At the r2SCAN+U level, CsFeO [I4/mmm] shows a magnetic moment of 0.00 μB per formula unit.

At the DFT (r2SCAN) level, B₂BaF₂O₃ [P31m] shows a magnetic moment of 0.00 μB per formula unit.

At the hybrid DFT (HSE06) level, CrF₁₂K₄Pt [R3̄m] (remark: another spin order may be lower) shows a magnetic moment of 2.00 μB per formula unit.

According to DFT (r2SCAN), GaO₄V₂ [I4₁/amd] has a magnetic moment of 0.00 μB per formula unit.